r2SCAN+rVV10 predicts that P21/m PbTi3O7(001) on F-43m BAs(111)B has an ideal work of separation of 1.50 J/m², a shortest film–substrate distance of 1.36 angstrom and an interface dipole of -2.03 eV. r2SCAN+rVV10 predicts that MoO$_2$(100) with an Ir(111) overlayer (remark: this method failed its lab check) has an ideal work of separation of 1.88 J/m², a work of adhesion (capped at twice the metal surface energy) of 1.88 J/m² and an equilibrium contact angle of 111 deg. r2SCAN+rVV10 predicts that polar orthorhombic hafnia-type HfO$_2$(210) with a TiAl(101) overlayer (remark: this method failed a lab check: a work of adhesion's change between two substrates) has an ideal work of separation of 1.96 J/m², a work of adhesion (capped at twice the metal surface energy) of 1.96 J/m² and an equilibrium contact angle of 92.4 deg. r2SCAN+rVV10 gives KNbO$_3$(010) deposited on InGaSb$_2$(100) [zincblende (110)] an ideal work of separation of 0.49 J/m², a shortest film–substrate distance of 1.85 angstrom and an interface dipole of -0.79 eV.